MS1 run on VNb₂ (Cmmm, orthorhombic) finished: volume per atom = 16.4 Å³ per atom
HSE06 hybrid DFT run on ordered ZnSn₀.₅Ge₀.₅N₂ (Pmn2₁, orthorhombic) finished: volume per atom = 12.4 Å³ per atom
r2SCAN+rVV10 run on CsCrP₂OS₆ (C2, monoclinic) finished: volume per atom = 24.9 Å³ per atom
r2SCAN meta-GGA run on SrPd2Au4 (I4/mmm) finished: volume per atom = 19.2 Å³ per atom
r2SCAN meta-GGA run on Ba₂CeScO₆ (I4/m, tetragonal) finished: volume per atom = 15.7 Å³ per atom
GFN1-xTB (tight binding) run on Cu₃AgCl₄ (I4̄2m, tetragonal), -0.8% (001) biaxial strain finished: volume per atom = 22.2 Å³ per atom
r2SCAN+rVV10 run on NbCo2CdP3 (Pmm2) finished: volume per atom = 15.4 Å³ per atom
r2SCAN+rVV10 run on Na(H3PO4)(HSO4) (P21) finished: volume per atom = 10.2 Å³ per atom